Task: estimate the r²SCAN result for monoclinic Ba$_{5}$Sb$_{2}$O$_{9}$(O$_{2}$) in #15.
Answer: computed bandgap 3.56 eV

Task: estimate the r²SCAN result for orthorhombic Mg$_{8}$Ir$_{2}$Bi$_{3}$ in #65.
Answer: cell volume per atom 22.9 Å³/atom

Q: What does BEEF-vdW give for monoclinic ordered InAs$_{0.75}$P$_{0.25}$ in #8?
A: The cell volume per atom is 29.4 Å³/atom.

Q: What does r²SCAN give for orthorhombic CsRbLi$_{4}$Sb$_{2}$ in #25?
A: The cell volume per atom is 31.0 Å³/atom.

Q: What does r2SCAN+rVV10 with HSE06 band edges give for the point defect V$_{Br}$ in triclinic C$_{12}$H$_{12}$Br$_{2}$CdN$_{2}$O$_{2}$ in #2 (in equilibrium with the host's decomposition products) (remark: further charges may be stable)?
A: The formation energy (E$_{F}$ = E$_{g}$/2) is 0.51 eV.

Q: What does GGA-PBEsol give for monoclinic AgCd$_{2}$GaSe$_{4}$ in #6?
A: The formation energy from the elements is -0.42 eV per atom.

Q: What does r2SCAN+SOC give for tetragonal BaV$_{2}$P$_{2}$ in #139?
A: The mean density of states in a window of roughly ±0.2 eV centred on E$_{F}$ is 0.622 states/eV per atom.

Q: What does r2SCAN+rVV10 give for a (100)-oriented surface of monoclinic Bi$_{5}$Ga$_{2}$O$_{12}$ in #12?
A: The vacuum work function is 5.01 eV.

Q: What does r2SCAN+rVV10 give for a-Al$_{0.85}$Y$_{0.15}$O$_{1.5}$ (remark: a learned potential made the glass)?
A: The ρ is 3.55 g/cm^3.

Task: estimate the r²SCAN result for triclinic Cu$_{2}$PdGeO$_{5}$ in #2.
Answer: E$_{hull}$ (compound itself excluded from the hull) 24 meV/atom

Q: What does GGA-PBEsol give for a (111)-oriented surface of CrB-type VB in #63?
A: The γ$_{surf}$ is 3.74 J m⁻².

Task: estimate the r2SCAN+rVV10 result for Ga2TeSe2 in Cc.
Answer: gallium 4s occupation number per atom 1.1, occupied Ga 4s band center relative to the valence band maximum -7.20 eV, gallium 4p occupation number per atom 1.8, tellurium 5s occupation number per atom 1.7, occupied Te 5s band center relative to the valence band maximum -11.01 eV and tellurium 5p occupation number per atom 4.1